Simulation summary

Crystal; Space group; Theory; Result
tetragonal LiCd2GaTe4; I-42m, tetragonal; GGA-PBEsol; "conventional cell volume 506.5 Å³; number of formula units Z 2"
Hg3GeF6; C2/m; rev-vdW-DF2; "conventional cell volume 369.0 Å³; number of atoms in the cell 20"
tetragonal Fe3Pt; P4/mmm, tetragonal; MEAM (force field); "conventional cell volume 49.45 Å³; number of formula units Z 1; volume per atom 12.36 Å³"
monoclinic Ta2Mo2CN3; Pm, monoclinic; r²SCAN; conventional cell volume (8 atoms) 84.11 Å³
tetragonal Y2Ge3N4O3; P-421m, tetragonal; r²SCAN; "conventional cell volume 312.0 Å³; number of formula units Z 2"
Pd3Al; I4/mmm; r2SCAN-L; "conventional cell volume (Z = 2) 118.6 Å³; volume per atom 14.82 Å³"
orthorhombic Ti3Re4Si; Pmmm, orthorhombic; GGA-PBEsol; "conventional cell volume 114.2 Å³; number of formula units Z 1"
trigonal NiCu; P3m1, trigonal; PET-OMat-S (machine-learned potential); "conventional cell volume 44.89 Å³; number of atoms in the cell 4"
rhombohedral Ce6WO12; R-3, rhombohedral; r²SCAN; conventional cell volume (hexagonal axes, Z = 3) 866.4 Å³
rhombohedral Cd2TiSnO6; R3, rhombohedral; LDA; "conventional cell volume (hexagonal axes) 361.9 Å³; number of atoms in the cell 30"
MnPd4PtP; P4/mmm; r²SCAN; conventional cell volume (7 atoms) 104.6 Å³
ScHf2IrGeAs; Pmmn; r²SCAN; "conventional cell volume 229.9 Å³; number of formula units Z 2; volume per atom 19.16 Å³"